DFT results

1. ordered Na<sub>2</sub>AgI<sub>2.5</sub>Cl<sub>0.5</sub> (C2/m): r²SCAN cell volume V (24 atoms) 730.8 Å³
2. MgCu<sub>4</sub>Zr (F-43m): GGA-PBEsol unit cell volume (Z = 4) 338.1 Å³